DFT results

InYLi$_2$ (Fm-3m); DFT (r2SCAN); hull distance 0.0 meV/atom; atomization energy per atom 2.80 eV atom⁻¹; density of states at the Fermi level 0.22 per eV per atom; bare linear specific-heat coefficient γ$_b$ 2.04 mJ/(mol K²); density ρ 4.51 g/cc